Simulation summary

Q: What does r2SCAN+rVV10 with HSE06 band edges give for InN(11-20) [P6_3mc] covered by CoCr2O4(100) [Fd-3m]?
A: The valence offset (film less substrate) is -0.08 eV and the conduction offset (film less substrate) is 3.09 eV.

Q: What does HSE06 give for CdGeAs2(110) [I-42d] covered by AlInP2(100) [P-4m2] [zincblende (110)], coincidence cell 2 (remark: this method missed its lab check)?
A: The valence offset (film less substrate) is -0.68 eV and the conduction offset (film less substrate) is 1.05 eV.

Q: What does r2SCAN+rVV10 with HSE06 band edges give for Si3N4(11-20) [P6_3/m] covered by AlN(10-10) [P6_3mc]?
A: The valence offset (film less substrate) is 0.485 eV and the conduction offset (film less substrate) is 0.339 eV.

Task: estimate the r2SCAN+rVV10 with HSE06 band edges result for ScAlN2(110) [Pmc2_1] [wurtzite (10-10)] covered by HfO2(10-1) [P2_1/c].
Answer: valence offset (film less substrate) -1.39 eV and conduction offset (film less substrate) 0.0662 eV